DFT results

Calculations on cubic Na₃PSe₄ with the Bethe-Salpeter equation for an X-ray absorption spectrum (on r2SCAN's bands) yield a σ_abs at the first P K-edge XAS peak (BSE) of 1.11 Mb.